DFT results

Q: What does r2SCAN+U shifted to the HSE06 gap give for GdMnGe2O7 in Cmme?
A: The direct-transition absorption onset at α = 1 × 10⁴ cm⁻¹ is 3.81 eV, the computed absorption onset relative to the band gap is 0.21 eV, the direct-transition absorption onset at α = 10 × 10⁴ cm⁻¹ is 4.89 eV, the direct absorption coefficient at 589 nm is 0.00 per μm and the ideal solar cell efficiency for a 0.5 μm thick absorber with direct absorption only is 0.2 %.

Task: estimate the r2SCAN+rVV10 result for LaSF (001) (P4/nmm) covered by ZnSnP2 (100) (I-42d).
Answer: W_sep 0.516 J/m², minimum distance across the interface d_min 3.06 Å and interface dipole potential -0.284 eV

Q: What does r²SCAN give for Cu9GdMg2 in P6_3/mmc?
A: The average partial charge on gadolinium by Bader partitioning is 1.55 e, the average partial charge on magnesium by Bader partitioning is 1.55 e and the average partial charge on copper by Bader partitioning is -0.52 e.

Task: estimate the r²SCAN result for Al in dilute solid solution in TiP-type PZr (remark: it replaces Zr; with a chemical potential of -2.98 eV for the replaced atom).
Answer: impurity solution energy relative to its pure element 0.08 eV

Q: What does PBEsol give for CuHg2InTe4 in Cm (+1.2% biaxial strain in the (010) plane)?
A: The strain energy is 2.102 meV per atom and the average of the two in-plane principal stresses (tension taken as positive) is 0.880 GPa.

Q: What does r²SCAN give for Ba2GaNbO6 in Fm-3m (at 300 K)?
A: The κ_L is 7.2 W m-1 K-1, the monoisotopic lattice thermal conductivity is 7.3 W m-1 K-1, the lattice contribution to the thermal conductivity with 100 nm grains is 5.0 W m-1 K-1, the lattice thermal diffusivity α_L is 2.8 mm²/s, the constant-volume heat capacity is 2.58 MJ/(m³ K) and the anharmonic phonon linewidth as a percentage of phonon frequency (weighted by heat capacity) is 2.5.

Task: estimate the r2SCAN+rVV10 result for Cl4PdS in C2/c.
Answer: formation energy relative to the convex hull 155 meV per atom, cohesion energy 2.50 eV atom⁻¹ and mass per unit volume 2.03 g cm⁻³

Task: estimate the r²SCAN result for Zr2Au6Al in C2/m.
Answer: C46 4.5 GPa

Task: estimate the r²SCAN result for rutile-type CrO2.
Answer: Curie temperature (Tc) 795 K, MFA critical temperature T_c 1050 K, Weiss constant θ 1050 K and magnon bandwidth W 424 meV
In the lab, CrO2 (P42/mnm) shows a Curie temperature of 396 K (tetragonal).

Task: estimate the r2SCAN+SOC result for conduction electrons in BiS2 in C2/m (remark: The undoped crystal's own electrons and holes change the coefficient by 10 μV/K or more up to 10¹⁸ per cm³ at 900 K, and the second set's often at heavier doping and lower temperature too. Those values hang on the gap, and on giving electrons and holes the same relaxation time. r2SCAN usually makes a gap too narrow. HSE06 gives these bands a gap of 1.23 eV).
Answer: maximum PF/τ at 300 K with a Seebeck coefficient of at least 100 μV/K in magnitude 6.6 ×10¹⁰ W/(m K² s)

Q: What does r²SCAN give for O7TaY3 in P-1?
A: The minimum Ta–O interatomic distance is 1.96 Å and the minimum Y–O interatomic distance is 2.18 Å.

Task: estimate the r²SCAN result for Ru2Co3 in P3m1.
Answer: cell length a 2.618 Å and unit-cell parameter c 20.30 Å

Task: estimate the r²SCAN result for ClLuO4W in P-1.
Answer: bulk-to-shear modulus ratio 2.61, longitudinal sound velocity v_L 4.15 km s⁻¹, transverse elastic wave velocity v_t 2.09 km s⁻¹, average sound velocity 2.34 km s⁻¹, Debye temperature T_D 272 K and minimum lattice thermal conductivity 0.71 W m-1 K-1

Task: estimate the PBEsol result for AgInSiTe4 in I-4 (remark: doubtful).
Answer: average electron effective mass 0.11 mₑ

Q: What does HSE06 give for Ag2ZnZrTe4 in I-4?
A: The average electron effective mass is 0.49 mₑ.

Task: estimate the r2SCAN+rVV10 result for Br3RbSe in P1.
Answer: average electron effective mass 0.91 mₑ

Q: What does r2SCAN+rVV10 give for BPSe4 in I222?
A: The main component V_zz of the EFG tensor at B is 0.069 ×10²¹ V/m², the EFG asymmetry parameter η at the B site is 0.98, the magnitude of the B quadrupole coupling constant is 0.068 MHz, the highest pure quadrupole resonance frequency of boron is 0.039 MHz, the main component V_zz of the EFG tensor at P is 0.193 ×10²¹ V/m² and the EFG asymmetry parameter η at the P site is 0.57.

Task: estimate the HSE06+SOC result for conduction electrons in GaSiTe3 in P-31m.
Answer: maximum power factor per unit relaxation time (PF/τ) at 300 K 9.3 ×10¹⁰ W/(m K² s), maximum power factor per unit relaxation time (PF/τ) at 600 K 28 ×10¹⁰ W/(m K² s) and maximum power factor per unit relaxation time (PF/τ) at 900 K 48 ×10¹⁰ W/(m K² s)

Q: What does r²SCAN give for In hopping between interstitial positions in zircon-type HfO4Si (triply positive)?
A: The migration barrier E_m in the [0 0 1] direction is 0.39 eV and the upper bound for the barrier height of long-range 3-D migration is 1.66 eV.

Q: What does HSE06 give for the Zn 2p3/2 core level of Zn2TiO4 in P4322?
A: The BE relative to the VBM is 1016.13 eV.

Q: What does r²SCAN give for AgGa3La2Pt4 in P-4m2?
A: The main component V_zz of the EFG tensor at La is -5.65 ×10²¹ V/m², the EFG asymmetry parameter η at the La site is 0.85, the magnitude of the La quadrupole coupling constant is 28.2 MHz and the highest pure quadrupole resonance frequency of lanthanum is 5.57 MHz.

Task: estimate the r2SCAN+rVV10 shifted to the HSE06 gap result for C7H14INaO6 in C222_1.
Answer: refractive index in the long-wavelength limit 1.60, ε_inf 2.56, RI at 589 nm 1.62, birefringence in the long-wavelength limit 0.022, birefringence at 589 nm 0.023 and Abbe number 48

Q: What does r²SCAN give for BaO3Po in P2_1/m?
A: The main component V_zz of the EFG tensor at Ba is 7.53 ×10²¹ V/m², the EFG asymmetry parameter η at the Ba site is 0.63, the magnitude of the Ba quadrupole coupling constant is 43.0 MHz, the highest pure quadrupole resonance frequency of barium is 22.9 MHz, the main component V_zz of the EFG tensor at Po is -63.8 ×10²¹ V/m² and the EFG asymmetry parameter η at the Po site is 0.50.

Task: estimate the PBEsol result for CaO3Pd in P6_3mc (remark: doubtful: the cell is unstable against strain in DFT).
Answer: C11 86.79 GPa, C12 21.73 GPa, C13 18.38 GPa, C33 250.7 GPa and C44 -41.92 GPa